DFT results

V₂Cu₃Bi₄O₁₄ (space group P-1) was studied in r²SCAN, where its mean-field estimate of the ordering temperature equals 64 K, its Curie-Weiss temperature θ_CW equals -42 K, its spin-wave bandwidth equals 43 meV and its maximum magnon velocity equals 11 km s⁻¹.

V₄MgO₁₀ (space group P-1) was studied in r2SCAN+U, where its mean-field estimate of the ordering temperature equals 26 K, its Curie-Weiss temperature θ_CW equals 26 K and its spin-wave bandwidth equals 27 meV.

MgAgSrF₆ (space group P4₂nm) was studied in r²SCAN, where its mean-field estimate of the ordering temperature equals 14 K, its Curie-Weiss temperature θ_CW equals -13 K, its spin-wave bandwidth equals 7.5 meV and its maximum magnon velocity equals 6.0 km s⁻¹.

Within r²SCAN, BaV2P2 (space group I4/mmm) is found to have a mean-field estimate of the ordering temperature of 286 K, a Curie-Weiss temperature θ_CW of -399 K, a spin-wave bandwidth of 211 meV and a lowest magnon velocity of 45 km s⁻¹.

Within r2SCAN+U, Ca3Cu3(AsO4)4 (space group P21/c) is found to have a mean-field estimate of the ordering temperature of 39 K, a Curie-Weiss temperature θ_CW of -35 K and a spin-wave bandwidth of 15 meV.

VTiI₆ (space group P-31m) was studied in r2SCAN+U+rVV10, where its mean-field estimate of the ordering temperature equals 81 K, its Curie-Weiss temperature θ_CW equals -81 K, its spin-wave bandwidth equals 14 meV and its maximum magnon velocity equals 14 km s⁻¹.

Cs2CoO3 (space group Cmce) was studied in r²SCAN, where its mean-field estimate of the ordering temperature equals 1020 K, its Curie-Weiss temperature θ_CW equals -1040 K, its spin-wave bandwidth equals 115 meV, its maximum magnon velocity equals 52 km s⁻¹ and its lowest magnon velocity equals 3.5 km s⁻¹.

Ni₂KS₂ (space group I4/mmm) was studied in r²SCAN, where its mean-field estimate of the ordering temperature equals 1270 K, its Curie-Weiss temperature θ_CW equals 1270 K and its spin-wave bandwidth equals 1020 meV.

Within r²SCAN, AlFeY₃S₇ (space group P6₃) is found to have a mean-field estimate of the ordering temperature of 306 K, a Curie-Weiss temperature θ_CW of -311 K and a maximum magnon velocity of 19 km s⁻¹.

IrYSrO₆ (space group P-31c) was studied in r²SCAN, where its mean-field estimate of the ordering temperature equals 180 K, its Curie-Weiss temperature θ_CW equals 180 K and its spin-wave bandwidth equals 64 meV.

FeV₂Ti₈ (space group C2/m) was studied in r²SCAN, where its mean-field estimate of the ordering temperature equals 1120 K, its Curie-Weiss temperature θ_CW equals 1120 K and its spin-wave bandwidth equals 489 meV.

Within r²SCAN, MnY₄OS₆ (space group P6₃mc) is found to have a mean-field estimate of the ordering temperature of 203 K, a Curie-Weiss temperature θ_CW of -217 K, a spin-wave bandwidth of 20 meV and a maximum magnon velocity of 10 km s⁻¹.

Within r²SCAN, MnRbAs (space group P4/nmm) is found to have a mean-field estimate of the ordering temperature of 1020 K, a Curie-Weiss temperature θ_CW of -1750 K, a spin-wave bandwidth of 115 meV and a lowest magnon velocity of 9.9 km s⁻¹.

Fe₈La₄Ca₃Ba₉O₃₀ (space group P1) was studied in r²SCAN, where its mean-field estimate of the ordering temperature equals 349 K and its Curie-Weiss temperature θ_CW equals -335 K.

Within r²SCAN, CrZrGe (space group Pnma) is found to have a mean-field estimate of the ordering temperature of 1640 K, a Curie-Weiss temperature θ_CW of -1470 K and a spin-wave bandwidth of 334 meV.

SrZnCrP₂O₈ (space group P-1) was studied in r2SCAN+U, where its mean-field estimate of the ordering temperature equals 242 K, its Curie-Weiss temperature θ_CW equals -239 K, its spin-wave bandwidth equals 11 meV and its maximum magnon velocity equals 4.2 km s⁻¹.

Within r²SCAN, PtV₂Ge (space group P4/mmm) (remark: The state that began with all its spins parallel has lost its moments, and lies 148 meV per spin above this order in r2SCAN, which is far less than parallel spins do in the model. So its spins don't follow the model, and none of these values can be relied on) is found to have a mean-field estimate of the ordering temperature of 1410 K, a Curie-Weiss temperature θ_CW of -1370 K, a spin-wave bandwidth of 605 meV and a maximum magnon velocity of 150 km s⁻¹.

Within r2SCAN+rVV10, RuHF₅ (space group C2/c) is found to have a mean-field estimate of the ordering temperature of 61 K, a Curie-Weiss temperature θ_CW of -64 K, a spin-wave bandwidth of 16 meV, a maximum magnon velocity of 8.7 km s⁻¹ and a lowest magnon velocity of 1.0 km s⁻¹.